DFT results

cubic Ti2BiKO6 (space group #225) | r2SCAN meta-GGA | unit cell volume: 471.4 Å³ | number of formula units Z: 4
trigonal Mo3S2Se2Te2 (space group #156) | rev-vdW-DF2 | cell volume: 195.3 Å³ | number of formula units Z: 1 | volume per atom: 21.70 Å³
orthorhombic CoBaOS (space group #63) | r2SCAN meta-GGA | unit cell volume (Z = 4): 306.6 Å³
cubic TiCa6S8 (space group #225) | DFT (PBEsol) | cell volume V (60 atoms): 1374 Å³
orthorhombic W6Ta (space group #69) | PET-OMAD-S (machine-learned potential) | unit cell volume (28 atoms): 446.3 Å³
cubic ZnHgCs2F6 (space group #225) | HSE06 hybrid DFT | volume of the unit cell: 687.6 Å³ | number of formula units Z: 4 | volume per atom: 17.19 Å³
Li3N (space group P6/mmm) | r2SCAN meta-GGA | unit cell volume (Z = 1): 43.52 Å³
hexagonal PbSi2C3 (space group #186) | PET-OMat-S (machine-learned potential) | cell volume (12 atoms): 155.9 Å³
monoclinic NaLi3S2O8 (space group #5) | HSE06 hybrid DFT | unit cell volume: 312.2 Å³ | number of formula units Z: 2 | volume per atom: 11.15 Å³
trigonal SnPb5S5Se (space group #156) | AM05 | unit-cell volume: 310.9 Å³ | number of atoms in the cell: 12
Na2MnSnS4 (space group I-4) | DFT (PBEsol) | volume of the unit cell (Z = 2): 395.0 Å³
hexagonal Co3Ta2Si (space group #194) | r2SCAN meta-GGA | cell volume V (Z = 2): 149.9 Å³ | volume per atom: 12.49 Å³
tetragonal Ni2Fe5 (space group #139) | r2SCAN meta-GGA | unit-cell volume: 160.3 Å³ | number of formula units Z: 2 | volume per atom: 11.45 Å³
cubic InZnNiTi (space group #216) | HSE06 hybrid DFT | unit-cell volume (16 atoms): 241.6 Å³ | volume per atom: 15.10 Å³
orthorhombic Co2CuKSe3 (space group #69) | r2SCAN meta-GGA | cell volume: 1273 Å³ | number of atoms in the cell: 56
MgPt2 (space group Pnma) | DFT (PBEsol) | volume of the unit cell: 182.2 Å³ | number of formula units Z: 4
trigonal ZrCaTeO6 (space group #149) | PET-OMat-S (machine-learned potential) | volume of the conventional unit cell: 127.6 Å³ | number of formula units Z: 1
NaCdF3 (space group Pm-3m) | DFT (PBEsol) | volume of the conventional unit cell (Z = 1): 83.30 Å³ | volume per atom: 16.66 Å³
half-Heusler SnNiTi | PET-OMAD-S (machine-learned potential) | unit-cell volume: 202.2 Å³ | number of atoms in the cell: 12
triclinic V2Mn3O8 (space group #2) | HSE06 hybrid DFT | volume of the unit cell: 173.5 Å³ | number of atoms in the cell: 13
ScAu (space group Pm-3m) | rev-vdW-DF2 | conventional cell volume (Z = 1): 38.52 Å³
K3SbO4 (space group P-43n) | DFT (PBEsol) | cell volume: 324.9 Å³ | number of atoms in the cell: 16 | volume per atom: 20.30 Å³
Sn2Se3 (space group Cmcm) | DFT (PBE) | unit cell volume: 556.2 Å³ | number of atoms in the cell: 20
cubic HgGa (space group #198) | DFT (PBE) | cell volume V: 186.0 Å³ | number of atoms in the cell: 8
cubic WO3 | r2SCAN meta-GGA | unit cell volume: 54.72 Å³ | number of formula units Z: 1
C6F4I2 (space group P21/c) | PET-OMat-S+D3(BJ) (machine-learned potential) | unit-cell volume: 430.1 Å³ | number of atoms in the cell: 24 | volume per atom: 17.92 Å³
rhombohedral Ca3Sr2BaAs6 (space group #155) | DFT-LDA | unit-cell volume (hexagonal axes, 36 atoms): 995.8 Å³
normal spinel Al2MgO4 | DFT (PBEsol) | unit-cell volume (Z = 8): 533.6 Å³
cubic Hf5SiN8 (space group #216) | PET-OMAD-S (machine-learned potential) | conventional cell volume: 682.7 Å³ | number of atoms in the cell: 56
rhombohedral W2MoB6 (space group #166) | DFT (PBEsol) | volume of the conventional unit cell (hexagonal axes): 234.0 Å³ | number of formula units Z: 3
rhombohedral SnTi3Y4O14 (space group #166) | r2SCAN meta-GGA | volume of the unit cell (hexagonal axes): 792.0 Å³ | number of atoms in the cell: 66
monoclinic PtHgCl6 (space group #12) | HSE06+D3 | volume of the conventional unit cell: 410.7 Å³ | number of formula units Z: 2